First-principles data

GeSe2 (Fdd2), mobile electrons
functional: HSE06 + SOC
Seebeck coefficient at 900 K (doping 1e+18 per cm³): -689 μV/K
Seebeck coefficient at 900 K (doping 1e+19 per cm³): -491 μV/K
Seebeck coefficient at 900 K (doping 1e+20 per cm³): -292 μV/K
Seebeck coefficient at 900 K (doping 1e+21 per cm³): -105 μV/K

hexagonal ErH3, mobile electrons
functional: HSE
Seebeck coefficient at 900 K (doping 1e+18 per cm³): 8 μV/K
Seebeck coefficient at 900 K (doping 1e+19 per cm³): -83 μV/K
Seebeck coefficient at 900 K (doping 1e+20 per cm³): -138 μV/K

SrGeTeO6 (P312), holes
functional: r2SCAN + SOC
remark: The holes are so heavy that they may hop rather than move in bands, which the calculation assumes
Seebeck coefficient at 900 K (doping 1e+18 per cm³): 917 μV/K
Seebeck coefficient at 900 K (doping 1e+19 per cm³): 718 μV/K
Seebeck coefficient at 900 K (doping 1e+20 per cm³): 520 μV/K
Seebeck coefficient at 900 K (doping 1e+21 per cm³): 322 μV/K

Gd2S3-type Y2O3, holes
functional: HSE06 + SOC
Seebeck coefficient at 900 K (doping 1e+18 per cm³): 831 μV/K
Seebeck coefficient at 900 K (doping 1e+19 per cm³): 633 μV/K
Seebeck coefficient at 900 K (doping 1e+20 per cm³): 434 μV/K
Seebeck coefficient at 900 K (doping 1e+21 per cm³): 237 μV/K

CsAuS (Cmcm), holes
functional: HSE06 + SOC
Seebeck coefficient at 900 K (doping 1e+18 per cm³): 703 μV/K
Seebeck coefficient at 900 K (doping 1e+19 per cm³): 505 μV/K
Seebeck coefficient at 900 K (doping 1e+20 per cm³): 311 μV/K
Seebeck coefficient at 900 K (doping 1e+21 per cm³): 142 μV/K

NaZnSiO3(OH) (P2_12_12_1), holes
functional: HSE06 + SOC
Seebeck coefficient at 900 K (doping 1e+18 per cm³): 825 μV/K
Seebeck coefficient at 900 K (doping 1e+19 per cm³): 627 μV/K
Seebeck coefficient at 900 K (doping 1e+20 per cm³): 429 μV/K
Seebeck coefficient at 900 K (doping 1e+21 per cm³): 232 μV/K

CaZrV2O8 (I-4m2), mobile electrons
functional: r2SCAN + SOC
Seebeck coefficient at 900 K (doping 1e+18 per cm³): -637 μV/K
Seebeck coefficient at 900 K (doping 1e+19 per cm³): -439 μV/K
Seebeck coefficient at 900 K (doping 1e+20 per cm³): -247 μV/K
Seebeck coefficient at 900 K (doping 1e+21 per cm³): -88 μV/K

Ba2Bi2O5 (P2_1/c), holes
functional: r2SCAN + SOC
Seebeck coefficient at 900 K (doping 1e+18 per cm³): 750 μV/K
Seebeck coefficient at 900 K (doping 1e+19 per cm³): 552 μV/K
Seebeck coefficient at 900 K (doping 1e+20 per cm³): 355 μV/K
Seebeck coefficient at 900 K (doping 1e+21 per cm³): 164 μV/K

kawazulite (Bi2Te2Se), holes
functional: r2SCAN + SOC
remark: The undoped crystal's own electrons and holes change the coefficient by 10 μV/K or more up to 10¹⁸ per cm³ at 300 K, up to 10¹⁹ at 600 K and up to 10²⁰ at 900 K, and the second set's often at heavier doping and lower temperature too. Those values, of which some even have their sign reversed, hang on the gap, and on giving electrons and holes the same relaxation time. r2SCAN usually makes a gap too narrow. HSE06 gives these bands a gap of 0.27 eV
Seebeck coefficient at 900 K (doping 1e+19 per cm³): 43 μV/K
Seebeck coefficient at 900 K (doping 1e+20 per cm³): 229 μV/K
Seebeck coefficient at 900 K (doping 1e+21 per cm³): 126 μV/K

cubic perovskite CsSrCl3, mobile electrons
functional: HSE06 + SOC
Seebeck coefficient at 900 K (doping 1e+18 per cm³): -524 μV/K
Seebeck coefficient at 900 K (doping 1e+19 per cm³): -328 μV/K
Seebeck coefficient at 900 K (doping 1e+20 per cm³): -148 μV/K

Bi3In3S8 (R-3m), holes
functional: r2SCAN + SOC
remark: The undoped crystal's own electrons and holes change the coefficient by 10 μV/K or more up to 10²¹ per cm³ at 300 K, up to 10²¹ at 600 K and up to 10²¹ at 900 K, and the second set's often at heavier doping and lower temperature too. Those values, of which some even have their sign reversed, hang on the overlap, and on giving electrons and holes the same relaxation time. r2SCAN can close a real gap. HSE06 gives these bands no gap
Seebeck coefficient at 900 K (doping 1e+18 per cm³): -6 μV/K
Seebeck coefficient at 900 K (doping 1e+19 per cm³): -6 μV/K
Seebeck coefficient at 900 K (doping 1e+20 per cm³): -6 μV/K
Seebeck coefficient at 900 K (doping 1e+21 per cm³): -12 μV/K

YAl3O6 (C2/c), mobile electrons
functional: HSE06 + SOC
Seebeck coefficient at 900 K (doping 1e+18 per cm³): -542 μV/K
Seebeck coefficient at 900 K (doping 1e+19 per cm³): -345 μV/K
Seebeck coefficient at 900 K (doping 1e+20 per cm³): -162 μV/K

BaTi6O13 (P-1), holes
functional: r2SCAN + SOC
Seebeck coefficient at 900 K (doping 1e+18 per cm³): 812 μV/K
Seebeck coefficient at 900 K (doping 1e+19 per cm³): 614 μV/K
Seebeck coefficient at 900 K (doping 1e+20 per cm³): 416 μV/K
Seebeck coefficient at 900 K (doping 1e+21 per cm³): 223 μV/K

Cs3ReO5 (Cmcm), electrons
functional: r2SCAN + SOC
Seebeck coefficient at 900 K (doping 1e+18 per cm³): -749 μV/K
Seebeck coefficient at 900 K (doping 1e+19 per cm³): -551 μV/K
Seebeck coefficient at 900 K (doping 1e+20 per cm³): -352 μV/K
Seebeck coefficient at 900 K (doping 1e+21 per cm³): -154 μV/K

MoTe4Br (P-1), mobile electrons
functional: r2SCAN + SOC
remark: The undoped crystal's own electrons and holes change the coefficient by 10 μV/K or more up to 10¹⁸ per cm³ at 900 K, and the second set's often at heavier doping and lower temperature too. Those values hang on the gap, and on giving electrons and holes the same relaxation time. r2SCAN usually makes a gap too narrow. HSE06 gives these bands a gap of 1.29 eV
Seebeck coefficient at 900 K (doping 1e+18 per cm³): -471 μV/K
Seebeck coefficient at 900 K (doping 1e+19 per cm³): -482 μV/K
Seebeck coefficient at 900 K (doping 1e+20 per cm³): -292 μV/K
Seebeck coefficient at 900 K (doping 1e+21 per cm³): -106 μV/K

chalcopyrite CuGaSe2 (I-42d), holes
functional: HSE06 + SOC
Seebeck coefficient at 900 K (doping 1e+18 per cm³): 682 μV/K
Seebeck coefficient at 900 K (doping 1e+19 per cm³): 485 μV/K
Seebeck coefficient at 900 K (doping 1e+20 per cm³): 296 μV/K
Seebeck coefficient at 900 K (doping 1e+21 per cm³): 140 μV/K